Q: What does r2SCAN meta-GGA give for Hf6RuSb2 (No. 189)?
A: The convex hull distance ΔE_hull is 15 meV/atom, the crystal binding energy relative to isolated atoms is 6.05 eV atom⁻¹, the DOS at the Fermi level is 0.64 per eV per atom, the bare Sommerfeld coefficient is 13.50 mJ/(mol K²), the mass density is 12.45 g/cm3 and the formation energy with SOC is -0.551 eV atom⁻¹.

Task: estimate the r2SCAN meta-GGA result for Zn3Ti2O7 (No. 36).
Answer: vibrational entropy at 50 K 16 J/(mol K), vibrational entropy at 100 K 60 J/(mol K), vibrational entropy at 200 K 158 J/(mol K), vibrational entropy at 298 K 242 J/(mol K), vibrational entropy at 600 K 425 J/(mol K) and vibrational entropy at 1000 K 571 J/(mol K)